First-principles data

## AgHg2BS4 in Pmn21, S on B's site
r2SCAN with HSE06 band edges results
remark: further charges may be stable
E(+/3+) - E_VBM: 0.49 eV
E_CBM - E(+/3+): 1.15 eV
E(0/+) - E_VBM: 0.92 eV
E_CBM - E(0/+): 0.73 eV
E(-/0) - E_VBM: 1.05 eV
E_CBM - E(-/0): 0.59 eV

## AgScS2 in C2/m
r2SCAN results
electron density-of-states effective mass: 1.6 m_e
CB effective density of states at 300 K: 5e+19 cm⁻³
energy difference between the first and second conduction bands: 0.14 eV
hole mass: 0.41 m_e
hole density-of-states effective mass: 0.47 m_e
NV (300 K): 8e+18 cm⁻³

## NiAsSe in P213
r2SCAN results
DOS(EF): 0.52 per eV per atom

## Sr2RhPtIn4 in Amm2
r2SCAN results
ε2 at 0.5 eV excluding the intraband (Drude) term: 46
ε2 at 0.75 eV excluding the intraband (Drude) term: 36
ε2 at 1 eV excluding the intraband (Drude) term: 23
ε2 at 1.25 eV excluding the intraband (Drude) term: 26
ε2 at 1.5 eV excluding the intraband (Drude) term: 18
ε2 at 2 eV excluding the intraband (Drude) term: 11

## K2Ac2IrO7 in R-3c
r2SCAN results
spacing between the uppermost valence band and the next one of like spin: 0.00 eV

## La2O2(SeO4) in C2/c, for T = 300 K
r2SCAN results
lattice thermal conductivity κL: 3.7 W/(m K)
κL (isotopically pure): 3.7 W/(m K)
κph with boundary scattering for 100 nm grains: 2.9 W/(m K)
thermal diffusivity of the lattice: 1.7 mm²/s
isochoric heat capacity per unit volume: 2.25 MJ/(m³ K)
heat-capacity-weighted anharmonic phonon linewidth as a percentage of frequency: 2.1

## BaAuGa2Si in I4mm
HSEsol results
near-Fermi-level density of states (DOS, window half-width ≈ 0.2 eV): 0.326 states/eV per atom

## La2RuIr3 in P63/mmc
r2SCAN results
bulk resistivity times mean free path along the axis where the product is largest: 31.7 ×10⁻¹⁶ Ω m²

## CaBi2O6 in P-31m, (10-10) plane strained biaxially by +1%
r2SCAN results
electron effective mass m*: 0.37 m_e

## NaTl2VBr6 in R-3
r2SCAN+U+rVV10 results
occupied Br 4p band center relative to the valence band maximum: -1.84 eV

## YCu3Ti4O12 in Im-3, neutral V_O center, oxygen chemical potential at its upper limit
r2SCAN+U results
ΔEf: 4.23 eV

## 1T-ZrTe2
r2SCAN+rVV10 results
square root of the per-axis mean-square displacement (MSD) of Zr at 0 K: 0.042 Å
square root of the per-axis mean-square displacement (MSD) of Te at 0 K: 0.038 Å